Calculated properties

SmRuGe (space group I4/mmm) by r²SCAN => energy cost of the most favourable interchange of two atoms of different species 2.99 eV
RhTeBr (space group P2_1/m), free-standing 2D crystal, 4 layers by rVV10 => cleaving energy 0.41 J/m2
wurtzite CdSe by HSE06 => calculated band gap Eg 1.57 eV; vs experiment: band gap = 1.8 eV (hexagonal)
RbBaUS4 (space group I4mm) by r²SCAN+rVV10 => elastic constant C11 106 GPa, elastic constant C12 13.4 GPa, elastic constant C13 24.6 GPa, elastic constant C33 85.4 GPa, elastic constant C44 10.0 GPa, elastic constant C66 15.4 GPa